{"formula": "Cu2MgSnS4", "sg": "I-42m", "case": "Al on Sn's site, in the growth that favours it most", "xc": "r2SCAN with HSE06 band edges", "formation energy in the 0 charge state with the Fermi level at the valence band maximum [eV]": 1.01, "formation energy in the -1 charge state with the Fermi level at the valence band maximum [eV]": 1.12}
{"formula": "Ag3UCl2F6", "sg": "C2/m", "xc": "r2SCAN+U", "principal EFG component Vzz at the Cl site [×10²¹ V/m²]": -9.99, "EFG asymmetry parameter η at the Cl site": 0.57, "absolute value of the nuclear quadrupole coupling constant of chlorine [MHz]": 19.7, "Cl NQR frequency ν_NQR (highest line) [MHz]": 10.4}
{"formula": "Pd2In3", "sg": "#164", "case": "+2.4% equibiaxial strain in (0001)", "xc": "r2SCAN", "density of states N(E) averaged over approximately EF ± 0.2 eV [states/eV per atom]": 0.290, "direction-averaged in-plane stress σip (positive for tension) [GPa]": 3.923}
{"formula": "RbCrCl3", "sg": "#2", "xc": "r2SCAN+U+rVV10", "remark": "without LO-TO splitting", "top zone-centre optical mode [1/cm]": 328}
{"formula": "Na2CdSn", "sg": "#194", "xc": "r2SCAN", "remark": "metallic, and in good metals electrons carry most of the heat", "B/G ratio": 1.32, "longitudinal acoustic velocity [km/s]": 3.59, "transverse speed of sound [km/s]": 2.20, "average acoustic velocity [km/s]": 2.43, "θ_Debye [K]": 241, "κ_min [W/(m K)]": 0.49}
{"formula": "WAl3", "sg": "#139", "xc": "HSEsol", "mean atomic volume [Å³ per atom]": 15}
{"formula": "K3VO4", "sg": "I-42m", "xc": "LDA+U", "static relative permittivity": 6}
{"formula": "CuHg2BSe2S2", "sg": "#1", "xc": "PBEsol", "mean atomic volume [Å³ per atom]": 20}